Simulation summary

GaNbO4 in P-421m by r²SCAN => magnetic moment per formula unit 0.00 μB
Li8Tc in R-3, rhombohedral by r²SCAN => net magnetic moment 0.00 μB/formula unit
TiGe2O6 in P-31m, trigonal by HSE => magnetic moment 0.00 μB/formula unit
Mn10Ge3Si3 in P-62m, hexagonal by r²SCAN => net magnetic moment 29.11 μB/formula unit
Be3ZnPo4 in Pmn21 by HSE06+D3 => net magnetic moment 0.00 μB per formula unit
orthorhombic CaVO3 by r²SCAN (remark: other calculations of this phase find no net moment) => total spin moment 1.0 μB per formula unit
GaHf2O4 in Imm2, orthorhombic by r²SCAN => magnetic moment per formula unit 0.00 μB
NbGaSi in I41/amd, tetragonal by r²SCAN => magnetic moment 0.00 μB/formula unit